DFT results

With r2SCAN+rVV10, we obtain for Tl2MgGeSe4 (space group #15) a shear modulus of 7 GPa and a Young's modulus of 20 GPa.
With r2SCAN+rVV10, we obtain for SrSn3Te4 (space group #166) a shear modulus of 28 GPa and a Young's modulus of 68 GPa.
With r²SCAN, we obtain for ordered Hf2.5Ti0.5Rh2 (space group #123) a shear modulus of 54.0 GPa, a Young's modulus of 146 GPa, a Poisson ratio of 0.35, a density of 12.7 g/cm³, a hydrostatic bulk modulus of 166 GPa and a universal anisotropy index of 0.29.
With r²SCAN, we obtain for Sr2Pd6P3 (space group P-62m) a shear modulus of 46.4 GPa, a Young's modulus of 122 GPa, a Poisson ratio of 0.32, a density of 7.54 g/cm³, a hydrostatic bulk modulus of 111 GPa and a universal anisotropy index of 0.01.
With r²SCAN, we obtain for Au4Cd3Zn (space group P4/mmm) a shear modulus of 18 GPa and a Young's modulus of 51 GPa.
Calculations on BiAsO4 (space group I41/amd) with r²SCAN yield a shear modulus of 36 GPa and a Young's modulus of 98 GPa.
Calculations on HgCd2PoTe2 (space group P3m1) with r2SCAN+rVV10 yield a shear modulus of 12 GPa and a Young's modulus of 34 GPa.
Calculations on Sc2HfPt9 (space group #123) with r²SCAN yield a shear modulus of 102 GPa, a Young's modulus of 266 GPa, a Poisson ratio of 0.31, a density of 17.7 g/cm³, a hydrostatic bulk modulus of 229 GPa and a universal anisotropy index of 0.31.
Calculations on NpCu4Al8 (space group #139) with r²SCAN yield a shear modulus of 78.3 GPa, a Young's modulus of 191 GPa, a Poisson ratio of 0.22, a density of 6.01 g/cm³, a hydrostatic bulk modulus of 115 GPa and a universal anisotropy index of 0.01.
Calculations on PbS2 (space group R-3m) with r2SCAN+rVV10 yield a shear modulus of 16 GPa and a Young's modulus of 42 GPa.
Calculations on Ba2Pd3AgSb4 (space group #115) with r2SCAN+rVV10 yield a shear modulus of 28.4 GPa, a Young's modulus of 76.0 GPa, a Poisson ratio of 0.34, a density of 8.00 g/cm³, a hydrostatic bulk modulus of 77.3 GPa and a universal anisotropy index of 0.10.
With r²SCAN, we obtain for CaMoN2 (space group #194) a shear modulus of 162 GPa and a Young's modulus of 395 GPa.